Crystal	Symmetry	System	Theory	Remark	Surface energy per unit area [J m⁻²]
gamma-Ca3(PO4)2	-	(01-12) face, top layer O, then Ca, O and P	r²SCAN	-	0.96
rhombohedral Br3 Cl3 Li1 Na1 Sn2	R3	(11-23) face	r2SCAN+rVV10	-	0.23
SrS3	Aea2	(100) surface, 13.5 Å film	PET-OMat-S (machine-learned potential)	-	0.25
Ti3Zn2O	P4132	(210) surface	r2SCAN+rVV10	-	2.26
rhombohedral Ba3 Be1 O4	R-3c	(10-14) face	r²SCAN	-	0.59
tetragonal Ti1 W7	P4/mmm	(001) face	r²SCAN	-	4.02
orthorhombic Cu3 La3 Pd1	Cmcm	(021) face	r²SCAN	-	0.94
Pd3Ni7	C2/m	(100) surface, 19.1 Å film	HSE	doubtful: it includes the strain energy of another functional's geometry	1.24
tetragonal Pd8 Si1	I4/mmm	(110) face	r²SCAN	-	1.45
Sr3BiMn2Ti2O12	Cc	(110) surface	r²SCAN	-	0.90
tetragonal Ag2 Cl3 Na1	I4/mmm	(001) face, 16.4 Å slab	r2SCAN+rVV10	-	0.36
tetragonal B2 Ti3	P4/mbm	(100) face, top layer Ti, then B	r²SCAN	-	2.62